Computed values

HSE06 gives RuNa2Br6 [R-3] (remark: another spin order may be lower) a magnetic moment of 2.00 μB/formula unit.
r²SCAN+rVV10 predicts that SnBrCl [P21/c] has a magnetic moment of 0.00 μB/formula unit.
rev-vdW-DF2 gives Y2CICl [P3m1] a magnetic moment of 0.00 μB/formula unit.
optB86b-vdW gives GaPdU [P-62m] (remark: other calculations of this phase find no net moment) a magnetic moment of 2.08 μB/formula unit.
r2SCAN gives Zr2TaSi2 [P4/mbm] a magnetic moment of 0.00 μB/formula unit.
r2SCAN predicts that BiSnPo [P4/nmm] has a magnetic moment of 0.00 μB/formula unit.
r2SCAN predicts that CoNiSe2 [Cm] has a magnetic moment of 0.00 μB/formula unit.
r2SCAN predicts that Rh48W15Y [Fmm2] has a magnetic moment of 0.00 μB/formula unit.
r2SCAN predicts that PrSF [P4/nmm] (remark: other calculations of this phase find no net moment) has a magnetic moment of 2.00 μB/formula unit.
r2SCAN predicts that AlMgCa [Cmcm] has a magnetic moment of 0.00 μB/formula unit.
HSE06 predicts that IrCo2Fe13 [P4/mmm] (remark: another spin order may be lower) has a magnetic moment of 42.07 μB/formula unit.
r²SCAN+rVV10 gives Bi2YLiCs2 [Ibam] a magnetic moment of 0.00 μB/formula unit.
HSE06 gives Ta2SrO6 [R32] a magnetic moment of 0.00 μB/formula unit.
r2SCAN gives Sc3B4 [Immm] a magnetic moment of 0.86 μB/formula unit.
r²SCAN+U gives CaFeGe2O6 [C2/c] a magnetic moment of 0.00 μB/formula unit.
r2SCAN gives Ga22O5Se23 [Cm] a magnetic moment of 0.00 μB/formula unit.